Within r2SCAN+rVV10, Re(0001) on HfO2(001) (baddeleyite type) (remark: this method failed a lab check: a work of adhesion's change between two substrates) is found to have an interfacial work of separation of 1.82 J/m^2, an adhesion work (no more than twice the surface energy of the metal) of 1.82 J/m^2 and a Young–Dupré contact angle of 116 degrees.
Si2CN4(100) (Aea2) on top of ScAlN2(010) (Pmc2_1) [wurtzite (10-10)], fit 2 was studied in r2SCAN+rVV10, where its interfacial work of separation equals 2.25 J/m^2, its closest atomic contact across the interface equals 1.76 Å and its interface dipole equals 2.64 eV.
ZnTe(110) (F-43m) on top of GeTe(110) (Fm-3m) was studied in r2SCAN+rVV10, where its interfacial work of separation equals 0.635 J/m^2, its closest atomic contact across the interface equals 2.72 Å and its interface dipole equals 0.144 eV.
CdBr2(0001) (P6_3mc) [4H polytype] on top of ThO2(111) (Fm-3m) was studied in r2SCAN+rVV10, where its interfacial work of separation equals 0.37 J/m^2, its closest atomic contact across the interface equals 3.48 Å and its interface dipole equals -0.42 eV.
HfO2(111) (Fm-3m) on top of CuI(10-10) (P6_3mc) was studied in r2SCAN+rVV10, where its interfacial work of separation equals 0.307 J/m^2, its closest atomic contact across the interface equals 1.96 Å and its interface dipole equals -0.609 eV.
Within r2SCAN+rVV10, WC(11-20) (P-6m2) on top of CaCd2P2(10-11) (P-3m1), fit 4 (remark: this method failed a lab check: work of separation) is found to have an interfacial work of separation of 1.79 J/m^2.
Within r2SCAN+rVV10, Ta2N(11-2-1) (P-31m) on top of SnO2(101) (P4_2/mnm) (remark: this method failed a lab check: work of separation) is found to have an interfacial work of separation of 4.50 J/m^2.
Na(110) on antifluorite-structured Na2O(111) was studied in r2SCAN+rVV10 (remark: this method failed a lab check: a work of adhesion's change between two substrates), where its interfacial work of separation equals 0.26 J/m^2, its adhesion work (no more than twice the surface energy of the metal) equals 0.26 J/m^2 and its Young–Dupré contact angle equals 90 degrees.
NbN(10-10) (P-6m2) on top of InPS4(100) (I-4) was studied in r2SCAN+rVV10 (remark: this method failed a lab check: work of separation), where its interfacial work of separation equals 0.229 J/m^2.
Tm(0001) (P6_3/mmc) on top of AlN(0001)B (P6_3mc), fit 2 was studied in r2SCAN+rVV10 (remark: this method failed a lab check: work of separation), where its interfacial work of separation equals 3.52 J/m^2.
Re(0001) on FeSi-structured CoSi(001) was studied in r2SCAN+rVV10, where its interfacial work of separation equals 4.19 J/m^2, its adhesion work (no more than twice the surface energy of the metal) equals 4.19 J/m^2, its Young–Dupré contact angle equals 72 degrees and its interfacial separation equals 1.99 Å.
BaTe(100) (Fm-3m) on top of Rb3AuO(100) (Pm-3m) was studied in r2SCAN+rVV10, where its interfacial work of separation equals 0.559 J/m^2, its closest atomic contact across the interface equals 2.37 Å and its interface dipole equals 2.23 eV.
Within r2SCAN+rVV10, Cd(0001) on C-terminated ζ-Fe2N-structured W2C(110) is found to have an interfacial work of separation of 1.65 J/m^2, an adhesion work (no more than twice the surface energy of the metal) of 0.919 J/m^2, a Young–Dupré contact angle of 0 degrees and an interfacial separation of 2.22 Å.
Within r2SCAN+rVV10, Cmcm YGe(001) on Fm-3m KCl(100) (remark: this method failed a lab check: work of separation) is found to have an interfacial work of separation of 0.43 J/m^2.
Within r2SCAN+rVV10, Pd(111) on In2O3(01−12) (corundum type) (remark: this method failed a lab check: a work of adhesion's change between two substrates) is found to have an interfacial work of separation of 1.88 J/m^2, an adhesion work (no more than twice the surface energy of the metal) of 1.88 J/m^2 and a Young–Dupré contact angle of 90 degrees.
Sn(100) on NbSi2(11−21) (C40 structure) was studied in r2SCAN+rVV10, where its interfacial work of separation equals 1.76 J/m^2, its Young–Dupré contact angle equals 0 degrees and its interfacial separation equals 2.30 Å.